DFT results

Crystal, Space group, Functional, Result
CsK2Sb (cesium potassium antimonide), "Fm-3m, #225", HSE06, cell volume (Z = 4) 652.8 Å³
intermetallic TiNb2, "Fd-3m, #227", SevenNet-l3i5 (machine-learned potential), unit-cell volume (Z = 8) 448.5 Å³
V2GaC, R3m, r2SCAN+SOC, "unit cell volume (hexagonal axes, Z = 3) 141.0 Å³"
intermetallic GdIn3, "Pm-3m, #221", CHGNet 0.3.0 (machine-learned potential), conventional cell volume 102.1 Å³; number of atoms in the cell 4
Ni6In2Sn3Sb (nickel indium tin antimonide), "Pmm2, #25", PBEsol, unit cell volume (12 atoms) 201.6 Å³
InSbSe2, P4/mmm, GAM, unit cell volume (4 atoms) 115.3 Å³; volume per atom 28.81 Å³
intermetallic ZrTiNbGa, "Cmm2, #35", PBEsol, cell volume 140.5 Å³; number of atoms in the cell 8
Bi4SSeTe4, "Pm, #6", r2SCAN+D3(BJ), conventional cell volume 322.6 Å³; number of formula units Z 1; volume per atom 32.26 Å³
intermetallic Au3Cu3In2Sn, "P3m1, #156", PBE, unit-cell volume 176.3 Å³; number of atoms in the cell 9; volume per atom 19.58 Å³
WRuN2 (tungsten ruthenium nitride), "P3m1, #156", PBE, unit cell volume (4 atoms) 46.12 Å³
Rb3ReH6 (rubidium rhenium hydride), "Fm-3m, #225", PET-OMat-S (machine-learned potential), unit-cell volume 722.9 Å³; number of atoms in the cell 40
IrCo3Si4 (iridium cobalt silicide), "Pm, #6", PBEsol, cell volume V 95.85 Å³; number of formula units Z 1